Ta3Mo2Co in P4/mmm by EAM (force field) -> unit cell volume (Z = 1) 96.17 Å³
SrHfSnS5 in C2/m by DFT-r2SCAN -> conventional cell volume (Z = 12) 2236 Å³, volume per atom 23.29 Å³
YTl2KF6 in P2_1/c, monoclinic by DFT-r2SCAN -> unit cell volume 391.4 Å³, number of formula units Z 2
PdFeF4 in P-3, trigonal by r2SCAN+U -> volume of the unit cell 446.8 Å³, number of atoms in the cell 36